DFT results

Cd2MgS3 (Cmc21, orthorhombic) | PBEsol, with HSE06's band energies | hole momentum relaxation time 16 fs | full-matrix-element hole mobility along the axis where it is largest 19 cm² V⁻¹ s⁻¹ | magnitude of the thermoelectric power α for hole doping of 10¹⁸ cm⁻³ within that model 550 uV/K | hole DOS effective mass from the HSE06 band structure 1.81 mₑ | n-type weighted mobility μn(md*/m0)^(3/2) 28 cm² V⁻¹ s⁻¹ | product of the hole mobility and the 3/2 power of the relative DOS effective mass 43 cm² V⁻¹ s⁻¹